Simulation summary

PET-MAD-S 1.6 (machine-learned potential) gives MgCuSe₂ (P6̄m2, #187) a bulk modulus B of 60 GPa.
r²SCAN predicts that TiV₂Sb (P4₂/mmc, #131) has a bulk modulus B of 112 GPa.
r2SCAN+rVV10 gives C₂₄H₂₆N₄O₆S₂ (P1̄, #2) a bulk modulus B of 14 GPa.
r²SCAN gives CrB-type ThRu a bulk modulus B of 120 GPa.
r²SCAN gives Pb₅Ge₃O₁₁ (P3, #143) a bulk modulus B of 38 GPa. Measurements on it find a bulk modulus of 39.44 GPa (trigonal, single crystal, 298 K, Hill average of single-crystal constants, adiabatic, resonance).
r²SCAN predicts that SrAl₃Ge (I4mm, #107) has a bulk modulus B of 57 GPa.
r²SCAN gives Gd₂LuNi₉ (R3m, #160) a bulk modulus B of 148 GPa.
r2SCAN+rVV10 gives SnReO₃ (R3̄, #148) a bulk modulus B of 53 GPa.
r2SCAN+U predicts that AlCrW2O8 (P2/c) has a bulk modulus B of 231 GPa.
rVV10 gives BiSb5Te9 (P3m1) (on the lattice of InSb5Te9) a bulk modulus B of 40 GPa.
r²SCAN predicts that TiFeRhSn (F-43m) has a bulk modulus B of 169 GPa.
r2SCAN+U predicts that CaFeO3 (P21/c) has a bulk modulus B of 172 GPa.
r²SCAN predicts that SrMg₁₀Zn₂ (Fmmm, #69) has a bulk modulus B of 40 GPa.
r²SCAN gives Cu₃PSe₄ (Pmn2₁, #31) a bulk modulus B of 72 GPa.
r2SCAN+U gives MnAsO₄ (P2₁/c, #14) a bulk modulus B of 74 GPa.
r2SCAN+rVV10 gives ordered Sr₀.₅Ca₀.₅SnTe₂ (P2/m, #10) a bulk modulus B of 42 GPa.
r²SCAN predicts that B2 ScAl (Pm3̄m, #221) has a bulk modulus B of 82 GPa.
r²SCAN gives Na2BaO (I4/mmm) a bulk modulus B of 18 GPa.
r²SCAN gives Ti₃Ge (I4/mmm, #139) a bulk modulus B of 120 GPa.
SevenNet-l3i5 (machine-learned potential) predicts that LiBaP (P4/nmm) has a bulk modulus B of 36 GPa.
r²SCAN gives Sc₃CuC₄ (Immm, #71) a bulk modulus B of 163 GPa.
PET-OMat-S (machine-learned potential) predicts that V2MnFeRu4 (I4/mmm) has a bulk modulus B of 221 GPa.
r²SCAN predicts that CoGaGe (P4/nmm, #129) has a bulk modulus B of 133 GPa.
r²SCAN predicts that LaPd₂Ge (Pnma, #62) has a bulk modulus B of 108 GPa.